Calculated properties

* skutterudite cobalt triphosphide, As atom occupying a P lattice site, in the growth that favours it most: r2SCAN with HSE06 band edges defect formation energy at the valence band maximum (q = 0) 0.18 eV
* orthorhombic magnesium tin nitride, N on the Sn site, in equilibrium with the phases into which the crystal would decompose: r2SCAN with HSE06 band edges defect formation energy at the valence band maximum (q = +1) 5.38 eV, defect formation energy at the valence band maximum (q = -1) 9.73 eV
* Ba4O3 in P-43m, Ba vacancy, in the growth that favours it most: r2SCAN+rVV10 with HSE06 band edges (remark: further charges may be stable) defect formation energy at the valence band maximum (q = -1) 2.38 eV, defect formation energy at the valence band maximum (q = -2) 2.74 eV
* Hf7TiO16 in P1, triclinic, O self-interstitial, in the growth that favours it most: r2SCAN with HSE06 band edges (remark: further charges may be stable) defect formation energy at the valence band maximum (q = 0) 2.80 eV, defect formation energy at the valence band maximum (q = -1) 5.14 eV, defect formation energy at the valence band maximum (q = -2) 6.74 eV